Cs2LiCu2Fe2TaSe8 [P2] was studied in r²SCAN, where its shear modulus equals 12 GPa and its modulus of elasticity in tension equals 30 GPa. Within r²SCAN, TbCoC [P42/mmc] is found to have a shear modulus of 66.4 GPa, a modulus of elasticity in tension of 172 GPa, a Poisson ratio of 0.29, a density of 8.28 g/cm3, a bulk modulus B of 135 GPa and a universal anisotropy factor A_U of 1.4. Within r²SCAN, Ni3MnSe6 [R3] is found to have a shear modulus of 34.5 GPa, a modulus of elasticity in tension of 90.8 GPa, a Poisson ratio of 0.32, a density of 6.43 g/cm3, a bulk modulus B of 82.0 GPa and a universal anisotropy factor A_U of 0.27. SbAs2 [C2/m] was studied in r2SCAN+rVV10, where its shear modulus equals 23.4 GPa, its modulus of elasticity in tension equals 58.8 GPa, its Poisson ratio equals 0.26, its density equals 6.03 g/cm3, its bulk modulus B equals 32.0 GPa and its universal anisotropy factor A_U equals 4.4. Within r²SCAN, TbCu2Ge2 [I4/mmm] is found to have a shear modulus of 61.7 GPa, a modulus of elasticity in tension of 156 GPa, a Poisson ratio of 0.27, a density of 8.59 g/cm3, a bulk modulus B of 112 GPa and a universal anisotropy factor A_U of 0.09. Within r²SCAN, the Hf-In compound Hf5In [Cmmm, #65] is found to have a shear modulus of 47 GPa and a modulus of elasticity in tension of 123 GPa. Within r²SCAN, BaZn(SO4)2 [P-3, #147] is found to have a shear modulus of 32.0 GPa, a modulus of elasticity in tension of 77.9 GPa, a Poisson ratio of 0.22, a density of 4.10 g/cm3, a bulk modulus B of 46.0 GPa and a universal anisotropy factor A_U of 0.16. the Y-Mn-Ru compound YMnRu [Imma, #74] was studied in r²SCAN, where its shear modulus equals 34.0 GPa, its modulus of elasticity in tension equals 92.7 GPa, its Poisson ratio equals 0.36, its density equals 7.50 g/cm3, its bulk modulus B equals 111 GPa and its universal anisotropy factor A_U equals 0.70. tantalum gallium silicide (Ta5GaSi2) [I4/mcm, #140] was studied in r²SCAN, where its shear modulus equals 144 GPa, its modulus of elasticity in tension equals 354 GPa, its Poisson ratio equals 0.23, its density equals 13.3 g/cm3, its bulk modulus B equals 220 GPa and its universal anisotropy factor A_U equals 0.03. Within r²SCAN, the Ca-Ag-Ga compound Ca4AgGa3 [Pmm2, #25] is found to have a shear modulus of 21.3 GPa, a modulus of elasticity in tension of 53.9 GPa, a Poisson ratio of 0.27, a density of 3.77 g/cm3, a bulk modulus B of 36.8 GPa and a universal anisotropy factor A_U of 1.4. Within r²SCAN, barium palladium hafnium oxide (Ba2PdHfO6) [Fm-3m, #225] is found to have a shear modulus of 104 GPa, a modulus of elasticity in tension of 258 GPa, a Poisson ratio of 0.24, a density of 7.99 g/cm3, a bulk modulus B of 168 GPa and a universal anisotropy factor A_U of 0.11. Within r2SCAN+rVV10, strontium yttrium telluride (SrY6Te8) [Fm-3m, #225] is found to have a shear modulus of 33.4 GPa, a modulus of elasticity in tension of 83.9 GPa, a Poisson ratio of 0.25, a density of 5.86 g/cm3, a bulk modulus B of 57.1 GPa and a universal anisotropy factor A_U of 1.6.